First-principles data

Within r2SCAN meta-GGA, tetragonal CsZn₂SiAs₃ in P4₂/mmc, no. 131 is found to have a unit cell volume (14 atoms) of 342.2 Å³.
Within DFT (PBEsol), monoclinic Ta₂O₅ in Cm, no. 8 is found to have a unit cell volume (42 atoms) of 535.8 Å³ and a volume per atom of 12.76 Å³.
Within r2SCAN meta-GGA, YAP (YAlO₃) is found to have a unit cell volume of 203.5 Å³ and a number of atoms in the cell of 20.
Within HSE06 hybrid DFT, orthorhombic LaCd in Cmcm, no. 63 is found to have a unit cell volume of 246.3 Å³, a number of formula units Z of 4 and a volume per atom of 30.79 Å³.
rhombohedral CdSbSe₃ in R3̄, no. 148 was studied in rVV10, where its unit cell volume (hexagonal axes, Z = 6) equals 859.0 Å³.
monoclinic Pb₄(CO₃)Cl₆·H₂O in P2₁/m, no. 11 was studied in r2SCAN+rVV10, where its unit cell volume equals 630.7 Å³ and its number of atoms in the cell equals 34.
Within r2SCAN+rVV10, trigonal EuTiW₁₇S₃₅ in P3m1, no. 156 is found to have a unit cell volume (54 atoms) of 990.4 Å³.
trigonal PbSi₅Ge₆ in P3m1, no. 156 was studied in MACE-MPA-0 (machine-learned potential), where its unit cell volume (12 atoms) equals 279.5 Å³.